{"compound": "InVTe₂Se₂", "space_group": "P6̄m2, #187", "method": "PBE+D3(BJ)", "cell volume (6 atoms) [Å³]": 143.3}
{"compound": "Sb₂SSeI₂", "space_group": "Pmc2₁, #26", "method": "MACE-MPA-0+D3(BJ) (machine-learned potential)", "cell volume (Z = 2) [Å³]": 371.5}
{"compound": "HgMg₂ZnSeTe₃", "space_group": "Amm2, #38", "method": "HSE06", "cell volume (16 atoms) [Å³]": 498.2, "volume per atom [Å³]": 31.13}
{"compound": "VNiPt₆", "space_group": "P4/mmm, #123", "method": "r2SCAN", "cell volume (Z = 1) [Å³]": 116.0}
{"compound": "rhombohedral bismuth triiodide", "method": "r2SCAN+rVV10", "cell volume (hexagonal axes, Z = 6) [Å³]": 1030}
{"compound": "RuCu", "space_group": "Pm3̄m, #221", "method": "PBEsol", "cell volume [Å³]": 24.80, "number of formula units Z": 1}
{"compound": "lithium chloride", "space_group": "P6₃/mmc, #194", "method": "r2SCAN", "cell volume (Z = 2) [Å³]": 65.68}
{"compound": "monoclinic thorium dicarbide", "method": "r2SCAN", "cell volume [Å³]": 188.0, "number of atoms in the cell": 12}
{"compound": "trinickel silicide", "space_group": "P6₃/mmc, #194", "method": "r2SCAN", "cell volume [Å³]": 83.36, "number of formula units Z": 2}
{"compound": "TaWRu₆", "space_group": "P4/mmm, #123", "method": "HSE06", "cell volume (8 atoms) [Å³]": 112.7}
{"compound": "TlInO₂", "space_group": "R3̄m, #166", "method": "PET-OMAD-S (machine-learned potential)", "cell volume (hexagonal axes) [Å³]": 183.4, "number of formula units Z": 3, "volume per atom [Å³]": 15.29}
{"compound": "SrC₃I", "space_group": "P2₁/m, #11", "method": "r2SCAN", "cell volume [Å³]": 378.0, "number of atoms in the cell": 20}
{"compound": "InSnSe", "space_group": "R3̄m, #166", "method": "optPBE-vdW", "cell volume (hexagonal axes) [Å³]": 608.4, "number of atoms in the cell": 18}
{"compound": "Mn₃Ru₃AsP₂", "space_group": "P6̄, #174", "method": "PBEsol", "cell volume (Z = 1) [Å³]": 119.4}
{"compound": "Mn₆IrNiN₂", "space_group": "Fm3̄m, #225", "method": "SevenNet-l3i5 (machine-learned potential)", "cell volume [Å³]": 462.1, "number of atoms in the cell": 40}
{"compound": "BaCuZn₂", "space_group": "R3m, #160", "method": "AM05", "cell volume (hexagonal axes, Z = 3) [Å³]": 271.7}
{"compound": "C₄H₁₀F₄PbS₂", "space_group": "P2₁/c, #14", "method": "LDA", "cell volume [Å³]": 816.6, "number of atoms in the cell": 84, "volume per atom [Å³]": 9.721}
{"compound": "Ca₃Ag₂Ga", "space_group": "P4/mmm, #123", "method": "r2SCAN", "cell volume [Å³]": 148.6, "number of formula units Z": 1, "volume per atom [Å³]": 24.77}
{"compound": "AuFeV₂O₇", "space_group": "C2, #5", "method": "PET-OMat-S (machine-learned potential)", "cell volume (22 atoms) [Å³]": 298.2}
{"compound": "K2NiS2O6", "space_group": "R-3m", "method": "PBE+U", "cell volume (hexagonal axes) [Å³]": 462.3, "number of formula units Z": 3, "volume per atom [Å³]": 14.01}
{"compound": "A15 Mo₃Pt", "method": "LAK", "cell volume [Å³]": 128.6, "number of formula units Z": 2}
{"compound": "GeSi₇", "space_group": "R3̄m, #166", "method": "r2SCAN", "cell volume (hexagonal axes) [Å³]": 981.6, "number of formula units Z": 6}
{"compound": "TlSn₂Se₃", "space_group": "P3̄m1, #164", "method": "r2SCAN+rVV10", "cell volume [Å³]": 162.7, "number of formula units Z": 1}
{"compound": "Ru₃LiSi₂", "space_group": "P4/mmm, #123", "method": "PBEsol", "cell volume [Å³]": 73.33, "number of atoms in the cell": 6}
{"compound": "Y₂Pt₄Zn₅", "space_group": "Fmmm, #69", "method": "r2SCAN", "cell volume [Å³]": 788.0, "number of formula units Z": 4, "volume per atom [Å³]": 17.91}
{"compound": "Ba₃SrMn₂O₆", "space_group": "C2, #5", "method": "PBEsol", "cell volume [Å³]": 386.2, "number of formula units Z": 2}
{"compound": "GeSi₃", "space_group": "R3̄m, #166", "method": "LDA", "cell volume (hexagonal axes) [Å³]": 259.1, "number of atoms in the cell": 12, "volume per atom [Å³]": 21.59}
{"compound": "Sm-211 (BaSm₂CuO₅)", "method": "r2SCANh", "cell volume (Z = 4) [Å³]": 517.0}
{"compound": "Mg2CdZn2Te5", "space_group": "I-4m2", "method": "OFR2", "cell volume [Å³]": 620.4, "number of atoms in the cell": 20}
{"compound": "CaMg₃O₄", "space_group": "Cmmm, #65", "method": "r2SCAN", "cell volume [Å³]": 167.4, "number of atoms in the cell": 16}
{"compound": "gold(I) bromide", "space_group": "P4₂/ncm, #138", "method": "r2SCAN+D4", "cell volume [Å³]": 223.2, "number of formula units Z": 4, "volume per atom [Å³]": 27.90}
{"compound": "GeSe2", "space_group": "I-42d", "method": "PBE", "cell volume (Z = 4) [Å³]": 352.3}